Simulation summary

compound	functional	unit cell volume (hexagonal axes, 30 atoms) [Å³]
corundum-type In₂O₃	GGA-PBEsol	383.7